Calculated properties

Task: estimate the r2SCAN+rVV10 result for Cmcm NiB(010) on I4/m Ta4N5(100), fit 2.
Answer: interface separation energy 2.30 J/m^2, shortest interatomic distance across the interface 1.94 Å and ΔΦ (film relative to the substrate) 1.62 eV

Task: estimate the r2SCAN+rVV10 result for half-Heusler LiZnP(110)/cubic BaSnO3(100), coincidence cell 2.
Answer: interface separation energy 1.27 J/m^2, shortest interatomic distance across the interface 1.99 Å and interface dipole (ID) 0.385 eV

Q: What does r2SCAN+rVV10 give for monoclinic Y2SiO5(20-1)/monoclinic Lu2SiO5(20-1)?
A: The interface separation energy is 2.66 J/m^2, the shortest interatomic distance across the interface is 2.13 Å and the interface dipole (ID) is -0.331 eV.

Task: estimate the r2SCAN+rVV10 result for the Sc(0001)/Mg-terminated KMgF3(001) interface (remark: this method failed a lab check: a work of adhesion's change between two substrates).
Answer: work of interfacial separation per unit area 0.89 J/m^2, min(W_sep, 2γ_metal) 0.89 J/m^2 and wetting angle θ 114 °

Task: estimate the r2SCAN+rVV10 result for R-3m Ti5Al2C3(0001) on Fm-3m HfO2(111) (remark: this method failed a lab check: work of separation).
Answer: interface separation energy 2.08 J/m^2

Task: estimate the r2SCAN+rVV10 result for cubic CaS(100)/trigonal Rb2PtC2(10-10).
Answer: interface separation energy 0.198 J/m^2, shortest interatomic distance across the interface 3.41 Å and interface dipole (ID) 0.560 eV

Q: What does r2SCAN+rVV10 give for antifluorite Li2O(111)/trigonal ZrS2(0001)?
A: The interface separation energy is 0.37 J/m^2, the shortest interatomic distance across the interface is 2.60 Å and the interface dipole (ID) is -1.42 eV.

Q: What does r2SCAN+rVV10 give for TiSi2(001) (Cmcm)/hexagonal Zr3Al3C5(0001)?
A: The interface separation energy is 2.20 J/m^2, the shortest interatomic distance across the interface is 2.45 Å and the ΔΦ (film relative to the substrate) is 1.63 eV.

Q: What does r2SCAN+rVV10 give for cubic VN(100)/tetragonal CuAl2(101)?
A: The interface separation energy is 1.68 J/m^2, the shortest interatomic distance across the interface is 1.90 Å and the ΔΦ (film relative to the substrate) is -1.04 eV.

Task: estimate the r2SCAN+rVV10 result for orthorhombic Sc2Se3(001)/orthorhombic YAlO3(100), coincidence cell 2.
Answer: interface separation energy 1.39 J/m^2, shortest interatomic distance across the interface 1.95 Å and interface dipole (ID) -0.0442 eV

Task: estimate the r2SCAN+rVV10 result for TiO2(101) (I41/amd)/orthorhombic FeP2(001), coincidence cell 2.
Answer: interface separation energy 1.09 J/m^2, shortest interatomic distance across the interface 1.66 Å and interface dipole (ID) 0.213 eV

Task: estimate the r2SCAN+rVV10 result for fcc Au(111)/rhombohedral NaErS2(0001) (remark: this method failed a lab check: work of separation).
Answer: interface separation energy 0.498 J/m^2

Task: estimate the r2SCAN+rVV10 result for L12 ThRh3(111)/monoclinic Nb2O5(100) (remark: this method failed a lab check: work of separation).
Answer: interface separation energy 1.61 J/m^2

Q: What does r2SCAN+rVV10 give for Ru(0001) on In2O3(0001) (corundum structure) (remark: this method failed a lab check: a work of adhesion's change between two substrates)?
A: The work of interfacial separation per unit area is 1.43 J/m^2, the min(W_sep, 2γ_metal) is 1.43 J/m^2 and the wetting angle θ is 124 °.

Q: What does r2SCAN+rVV10 give for Co(0001) on MgWO4(−111) (wolframite structure) (remark: this method failed a lab check: a work of adhesion's change between two substrates)?
A: The work of interfacial separation per unit area is 1.04 J/m^2, the min(W_sep, 2γ_metal) is 1.04 J/m^2 and the wetting angle θ is 126 °.

Q: What does r2SCAN+rVV10 give for Pt3Sn(111) on GeO2(110) (rutile structure) (remark: this method failed a lab check: a work of adhesion's change between two substrates)?
A: The work of interfacial separation per unit area is 1.03 J/m^2, the min(W_sep, 2γ_metal) is 1.03 J/m^2 and the wetting angle θ is 113 °.

Q: What does r2SCAN+rVV10 give for hexagonal TiB2(0001)/cubic ZrMo2(111)?
A: The interface separation energy is 7.77 J/m^2, the shortest interatomic distance across the interface is 2.36 Å and the ΔΦ (film relative to the substrate) is 2.71 eV.

Task: estimate the r2SCAN+rVV10 result for cubic CdSe(111)A/hexagonal LaSeF(0001).
Answer: interface separation energy 1.12 J/m^2, shortest interatomic distance across the interface 2.55 Å and interface dipole (ID) -0.98 eV

Task: estimate the r2SCAN+rVV10 result for fcc Ag(100)/cubic CdSe(100) (remark: this method failed a lab check: work of separation).
Answer: interface separation energy 0.86 J/m^2

Task: estimate the r2SCAN+rVV10 result for trigonal NiTe2(0001)/orthorhombic NiGe(101).
Answer: interface separation energy 1.59 J/m^2, shortest interatomic distance across the interface 2.50 Å and ΔΦ (film relative to the substrate) -0.02 eV

Task: estimate the r2SCAN+rVV10 result for Pca21 HfO2(110) on R-3m KHoS2(10-14).
Answer: interface separation energy 1.17 J/m^2, shortest interatomic distance across the interface 2.10 Å and interface dipole (ID) -0.46 eV

Q: What does r2SCAN+rVV10 give for orthorhombic Nb2C(201)/cubic LaSe(100)?
A: The interface separation energy is 1.91 J/m^2, the shortest interatomic distance across the interface is 2.45 Å and the ΔΦ (film relative to the substrate) is 1.68 eV.

Task: estimate the r2SCAN+rVV10 result for tetragonal La2O2Te(101)/tetragonal HfO2(101).
Answer: interface separation energy 0.67 J/m^2, shortest interatomic distance across the interface 2.56 Å and interface dipole (ID) -1.13 eV

Task: estimate the r2SCAN+rVV10 result for orthorhombic ZnSiN2(010)/orthorhombic Si2N2O(110).
Answer: interface separation energy 4.13 J/m^2, shortest interatomic distance across the interface 1.70 Å and interface dipole (ID) 0.115 eV